Calculations on AlWO4F [C2/c, #15] with DFT (r2SCAN) yield a unit-cell volume of 390.9 Å³ and a number of atoms in the cell of 28.